r2SCAN gives Ag2MgTiS4 (I-4) (remark: signs depend on the cell's orientation) a piezoelectric stress coefficient e14 of 0.28 C/m², a piezoelectric stress coefficient e15 of -0.05 C/m², a piezoelectric stress coefficient e31 of -0.03 C/m² and a piezoelectric stress coefficient e36 of 0.20 C/m².
r2SCAN+U and HSE06 gives lithium iron(III) pyrophosphate (P21) (remark: signs depend on the cell's orientation) a piezoelectric stress coefficient e14 of 0.14 C/m², a piezoelectric stress coefficient e16 of 0.17 C/m², a piezoelectric stress coefficient e21 of 0.34 C/m², a piezoelectric stress coefficient e22 of 0.15 C/m², a piezoelectric stress coefficient e23 of 0.23 C/m² and a piezoelectric stress coefficient e25 of -0.01 C/m².
r2SCAN+U and HSE06 predicts that TaNiBiO6 (P42nm) (remark: signs depend on the cell's orientation) has a piezoelectric stress coefficient e15 of -0.76 C/m², a piezoelectric stress coefficient e31 of -0.64 C/m² and a piezoelectric stress coefficient e33 of -0.02 C/m².